Computed values

formula, symmetry, functional, result
LiNaTa2O6, R3, PBEsol, unit cell volume (hexagonal axes) 339.6 Å³; number of formula units Z 3
Ir2Rh2Cu, Cm, SG4, volume of the unit cell 133.6 Å³; number of atoms in the cell 10
skutterudite cobalt triarsenide, Im-3, r²SCAN+rVV10, unit-cell volume 546.2 Å³; number of formula units Z 8; volume per atom 17.07 Å³
monoclinic aluminum orthoniobate, C2/m, PET-MAD-S 1.6 (machine-learned potential), unit cell volume (24 atoms) 282.3 Å³; volume per atom 11.76 Å³
MgCeNi2P2, P-3m1, r²SCAN+rVV10, unit cell volume (Z = 1) 92.17 Å³
MgCdGa4O8, F-43m, PBEsol, unit cell volume (56 atoms) 613.9 Å³
Tm2(CO3)3, I2_13, r²SCAN, unit cell volume (Z = 4) 728.6 Å³
SrHf2H6, P4/nmm, r²SCAN, volume of the conventional unit cell 186.1 Å³; number of atoms in the cell 18
NbMo2W, P4/mmm, WC, conventional cell volume (4 atoms) 64.17 Å³
half-Heusler YNiBi, F-43m, PET-OMAD-S (machine-learned potential), unit cell volume (12 atoms) 261.1 Å³
Ga5AlAsSb5, Pmm2, PET-OMat-S (machine-learned potential), volume of the conventional unit cell (12 atoms) 346.8 Å³
nickel arsenide sulfide (NiAsS), Pmn2_1, r²SCAN+rVV10, unit cell volume 93.00 Å³; number of atoms in the cell 6
Cs3As2Br9, P-3m1, r²SCAN+rVV10, unit cell volume 472.4 Å³; number of atoms in the cell 14
Cs2RbCrH6, Fm-3m, r²SCAN, volume of the conventional unit cell (Z = 4) 742.8 Å³
BaZnAgSnGe, Imm2, HSEsol, unit cell volume 235.5 Å³; number of formula units Z 2
ZnCuSi, F-43m, r²SCAN, unit cell volume (Z = 4) 179.5 Å³
La2PdPt3Al4, P-4m2, r²SCAN, cell volume V 195.3 Å³; number of atoms in the cell 10; volume per atom 19.53 Å³
Zn2PbTe4, Fmm2, r²SCAN, cell volume V 913.3 Å³; number of formula units Z 4
TiS, P-62m, HSE06, volume of the unit cell (Z = 3) 98.84 Å³
BaMg5Au2, Immm, r²SCAN, unit cell volume (16 atoms) 394.2 Å³
NaCl-type mercury(II) telluride, -, r²SCAN, unit-cell volume 225.7 Å³; number of formula units Z 4
K3ZnH5, I4/mcm, PBEsol+D3, unit cell volume 582.4 Å³; number of atoms in the cell 36
CaAl2HfO6, R32, PBEsol, unit-cell volume (hexagonal axes) 295.0 Å³; number of formula units Z 3; volume per atom 9.835 Å³
Y2Fe3Ir2B4, Fmmm, r²SCAN, volume of the unit cell 543.8 Å³; number of atoms in the cell 44